DFT results

| Compound | Symmetry | Functional | Remark | Band gap pressure coefficient [meV/GPa] | Calculated derivative of the band gap with respect to ln V [eV] | Calculated V(∂E<sub>g</sub>^dir/∂V) [eV] | Incompressibility K [GPa] |
|---|---|---|---|---|---|---|---|
| DyBi<sub>2</sub>O<sub>4</sub>Br | P4/mmm, tetragonal | r²SCAN | 4f levels left out | -37.1 | 2.49 | 1.74 | 67.0 |